r2SCAN+rVV10 gives BiCs3Se3 (P2_13, No. 198) a unit cell volume (28 atoms) of 1170 Å³.

HSE06 predicts that Ba2CdSb2 (Cmc2_1, No. 36) has a volume of the conventional unit cell (20 atoms) of 767.5 Å³.